According to MACE-MPA-0 (machine-learned potential), NaAsTi2O6 (C2/m) has a unit cell volume of 284.6 Å³, a number of atoms in the cell of 20 and a volume per atom of 14.23 Å³.
At the r2SCAN level, Zr5In3Ga (P6_3/mcm, #193) shows a unit cell volume of 391.1 Å³ and a number of atoms in the cell of 18.
According to revPBE+D3, CeSi (Pnma) has a unit cell volume (8 atoms) of 175.7 Å³.
At the r2SCAN level, Ca3Y3MgS8 (R-3m, #166) shows a unit cell volume (hexagonal axes, 45 atoms) of 1036 Å³.